Computed values

Calculations on NiPt in R-3m, rhombohedral with SevenNet-l3i5 (machine-learned potential) yield a cell volume V (hexagonal axes, Z = 6) of 171.9 Å³.